With DFT (r2SCAN), we obtain for Fe3Ga2Ge (#191) (remark: the magnetic order is undecided) a net moment of 5.80 μB per formula unit.